crystal; symmetry; method; remark; result
MoAl₂; P6₂22; r2SCAN; -; magnetic moment 0.00 μB/formula unit
TiV₂O₄; Imma; optPBE-vdW; -; total magnetic moment 0.00 μB per formula unit
Er₃Co₂Zn; P4/mmm; PBEsol; another spin order may be lower; magnetic moment 8.84 μB per formula unit
B2 TiCo; -; PBEsol; -; total magnetic moment 0.74 μB per formula unit